| Crystal | Space group | Functional | Electron band mass [mₑ] |
|---|---|---|---|
| tetragonal TaVO₄ | I4₁md | r²SCAN+U | 4.00 |
| monoclinic radon(IV) fluoride | P2₁/c | r²SCAN+rVV10 | 2.50 |
| tetragonal Ba₂InWO₆ | I4/mmm | r²SCAN+U | 2.60 |
| monoclinic C₁₀Br₈N₂ | P2₁/c | rVV10 | 2.02 |